orthorhombic La3SnO6 (space group Cmc2_1, orthorhombic) | HSE06+SOC | intrinsic Seebeck coefficient along the b axis at 300 K: 2 μV K⁻¹